First-principles data

Within HSE06, YGeAsO$_6$ (P312, No. 149) is found to have a calculated E$_g$ of 6.09 eV.
Within r²SCAN + spin-orbit coupling, TlMgVBr6 (C2) is found to have a V orbital moment for magnetization along the b axis of -0.026 μ_B.
BiRhI$_6$ (C2, No. 5) was studied in r²SCAN+D3(BJ), where its lowest zone-centre optic mode frequency (negative when imaginary) equals 18.77 cm-1.
Within HSE06, TiFeSb (P6$_3$mc, No. 186) (remark: doubtful: it includes the strain energy of another functional's geometry) is found to have an E$_f$ of -0.23 eV/atom.
Within HSE06, CaFeP$_2$O$_7$ (P$\bar{1}$, No. 2) is found to have a calculated minimum vertical gap between the valence and conduction bands of 4.29 eV.
Mg$_3$Au$_2$Zn (P4/mmm, No. 123) was studied in r²SCAN, where its rigidity modulus equals 31.8 GPa, its Young's modulus E equals 84.0 GPa, its Poisson's ratio σ equals 0.32, its calculated density equals 8.44 g/cm³, its hydrostatic bulk modulus equals 78.2 GPa and its universal anisotropy factor A$_U$ equals 3.2.
Within r²SCAN, In$_2$Ga$_2$PSb$_3$ (P3m1, No. 156) (on the lattice of In2Ga2AsSb3) is found to have a G$_{VRH}$ of 25.42 GPa, an E$_{VRH}$ of 64.13 GPa, an elastic stiffness constant C$_{11}$ of 76.67 GPa, an elastic stiffness constant C$_{12}$ of 30.69 GPa, an elastic stiffness constant C$_{13}$ of 21.14 GPa and an elastic stiffness constant C$_{33}$ of 105.4 GPa.
Within r²SCAN, MgNi$_4$P$_2$ (R$\bar{3}$m, No. 166) is found to have a nearest-neighbour Ni–P distance of 2.18 Å and a nearest-neighbour Mg–Ni distance of 2.80 Å.
Within r²SCAN+rVV10, Td-WTe$_2$(001)/orthorhombic Co$_2$Si(001) is found to have a work of interfacial separation of 1.08 J/m2, a smallest cross-interface atomic separation of 2.47 Å and a contact potential V$_c$ of -0.147 eV.
a-SnInGaO$_x$ (Sn:In:Ga = 38:35:27) was studied in r²SCAN+rVV10 (remark: a learned potential made the glass; this method failed its lab check; its conductivities tend to be low), where its 100 K thermal conductivity by the Allen-Feldman (AF) method equals 0.441 W/mK, its 150 K thermal conductivity by the Allen-Feldman (AF) method equals 0.587 W/mK, its 200 K thermal conductivity by the Allen-Feldman (AF) method equals 0.691 W/mK, its 250 K thermal conductivity by the Allen-Feldman (AF) method equals 0.763 W/mK, its 400 K thermal conductivity by the Allen-Feldman (AF) method equals 0.877 W/mK and its 500 K thermal conductivity by the Allen-Feldman (AF) method equals 0.911 W/mK.
Within r²SCAN, MgZn4Se5 (P3m1) is found to have an α$_e$ of 0.450, an electron polaron binding energy of 15 meV and an effective mass of the electron polaron of 0.15 m0.
C$_{24}$H$_{32}$CdN$_4$O$_{14}$S$_2$ (P$\bar{1}$, No. 2) was studied in r²SCAN+rVV10, where its energy above the ground-state hull equals 166 meV per atom, its cohesive energy (E$_{coh}$) equals 4.72 eV/atom and its calculated density equals 1.76 g/cm³.
P4mm PbTiO3(210) on Fm-3m SrS(100) was studied in r²SCAN+rVV10, where its work of interfacial separation equals 1.10 J/m2, its smallest cross-interface atomic separation equals 2.48 Å and its interfacial dipole equals 0.43 eV.
PtZr on amorphous SiO2 was studied in r²SCAN (remark: a learned potential made the glass), where its effective workfunction Φ$_{eff}$ equals 3.66 eV, its vacuum work function of the separated metal slab equals 3.44 eV and its rigid work of separation equals 1.83 J/m2.
Within r²SCAN, Y$_4$Ni$_4$Al (C2/m, No. 12) is found to have an elastic constant C$_{44}$ of 26.1 GPa, an elastic constant C$_{55}$ of 34.3 GPa, an elastic constant C$_{66}$ of 28.6 GPa, an elastic constant C$_{15}$ of 4.1 GPa, an elastic constant C$_{25}$ of -0.8 GPa and an elastic constant C$_{35}$ of -2.9 GPa.
Within r²SCAN+rVV10, amorphous Si66Al22Ca12 oxide (remark: a learned potential made the glass; the cells have voids; this method failed its lab check; its conductivities tend to be low) is found to have a 100 K thermal conductivity by the Allen-Feldman (AF) method of 0.449 W/mK, a 150 K thermal conductivity by the Allen-Feldman (AF) method of 0.625 W/mK, a 200 K thermal conductivity by the Allen-Feldman (AF) method of 0.747 W/mK, a 250 K thermal conductivity by the Allen-Feldman (AF) method of 0.834 W/mK, a 400 K thermal conductivity by the Allen-Feldman (AF) method of 0.988 W/mK and a 500 K thermal conductivity by the Allen-Feldman (AF) method of 1.04 W/mK.